At the r²SCAN level, Sc3RuC4 on an AlN(000-1) substrate shows an interface energy per unit area of 1.89 J/m2.
At the r²SCAN level, ScPt3 on a Ge(111) substrate shows an interface energy per unit area of 0.33 J/m2.
At the r²SCAN level, Ta2Si on a Si(111) substrate, with interfacial Er shows an interface energy per unit area of 0.80 J/m2.
According to r²SCAN, Au on a GaSb(100) substrate has an interface energy per unit area of 0.48 J/m2.
At the r²SCAN level, IrSi on Si(110), with segregated Al shows an interface energy per unit area of 0.87 J/m2.
At the r²SCAN level, Zr2Si on Ge(110) shows an interface energy per unit area of 0.317 J/m2.
At the r²SCAN level, Ni3Si on a Si(110) substrate, with interfacial B shows an interface energy per unit area of 0.64 J/m2.
At the r²SCAN level, Be on a F-terminated diamond(111) substrate shows an interface energy per unit area of -4.09 J/m2.
According to r²SCAN, LuB2 on 4H-SiC(000-1) has an interface energy per unit area of 1.09 J/m2.
At the r²SCAN level, Pd2B on a N-terminated diamond(100) substrate shows an interface energy per unit area of 3.25 J/m2.
According to r²SCAN, LaB6 on an AlN(10-10) substrate has an interface energy per unit area of 2.38 J/m2.
At the r²SCAN level, PtSi on a Si(111) substrate, with interfacial P shows an interface energy per unit area of 0.68 J/m2.
According to r²SCAN, VSi2 on an InGaP2(110) substrate has an interface energy per unit area of 1.61 J/m2.
At the r²SCAN level, TaRh3 on an InP(110) substrate shows an interface energy per unit area of 0.53 J/m2.
At the r²SCAN level, ZrSi on Cd2SeTe(001) shows an interface energy per unit area of 0.16 J/m2.
At the r²SCAN level, GdB2 on O-terminated diamond(110) shows an interface energy per unit area of -4.83 J/m2.